Calculated properties

CdZn4Se5 in R3m, no. 160, Li replacing Cd (LiCd) | r2SCAN with HSE06 band edges (remark: further charges may be stable) | (0/−1) charge transition level above the VBM 0.27 eV | (0/−1) charge transition level below the CBM 1.63 eV
Mg2ZnSe2S in Cmc21, F on S's site | r2SCAN with HSE06 band edges | (+1/−1) charge transition level above the VBM 2.66 eV | (+1/−1) charge transition level below the CBM 0.87 eV
NaY(PO4)F in C2/m, no. 12, S replacing F (SF) | r2SCAN with HSE06 band edges (remark: further charges may be stable) | (+3/+2) charge transition level above the VBM 1.38 eV | (+3/+2) charge transition level below the CBM 6.14 eV | (+2/+1) charge transition level above the VBM 1.53 eV | (+2/+1) charge transition level below the CBM 5.99 eV | (+1/0) charge transition level above the VBM 2.79 eV | (+1/0) charge transition level below the CBM 4.73 eV
BiSc(BO3)2 in R-3, no. 148, O vacancy defect (VO) | DD-RSH-CAM (remark: further charges may be stable) | (+2/0) charge transition level above the VBM 4.17 eV | (+2/0) charge transition level below the CBM 2.18 eV
carlfriesite (CaTe3O8), Cl replacing O (ClO), 8f site, fractional coordinates 0.1, 0.24, 0.12 | HSE06 | (+1/−1) charge transition level above the VBM 2.41 eV | (+1/−1) charge transition level below the CBM 1.28 eV
GeSiS3 in P21/c, no. 14, Ge vacancy defect (VGe) | HSE06 (remark: further charges may be stable) | (0/−2) charge transition level above the VBM 1.18 eV | (0/−2) charge transition level below the CBM 1.71 eV
amorphous La2Hf2O7, F on O's site, mean over sites | HSE06 (remark: this method failed its lab check; a learned potential made the glass; the carrier often lies away from the defect) | (+1/0) charge transition level above the VBM 4.67 eV | (+1/0) charge transition level below the CBM 0.66 eV | (0/−1) charge transition level above the VBM 4.54 eV | (0/−1) charge transition level below the CBM 0.79 eV | (+1/−1) charge transition level above the VBM 4.61 eV | (+1/−1) charge transition level below the CBM 0.72 eV
CdGaAsS in R3m, O on As's site | r2SCAN with HSE06 band edges | (+1/−1) charge transition level above the VBM 1.17 eV | (+1/−1) charge transition level below the CBM 0.22 eV